Calculated properties

| Crystal | Symmetry | System | measured | Method | Result |
|---|---|---|---|---|---|
| Hf$_{3}$NiPt$_{2}$GaAl$_{2}$ | Amm2 | - | - | DFT-r2SCAN | DOS(E$_{F}$) (with SOC) 0.20 per eV per atom |
| AgAlSe$_{2}$ | R$\bar{3}$m | lattice parameters set to AgAlS$_{2}$ values | unstrained AgAlSe2 (chalcopyrite, I-42d): refractive index 2.47 | DFT-PBEsol | wavenumber of the lowest-lying optical phonon at the Brillouin zone centre (negative if imaginary) -36.69 1/cm; ε$_{∞}$ (isotropic average) 8.728; orientationally averaged refractive index in the long-wavelength limit 2.954 |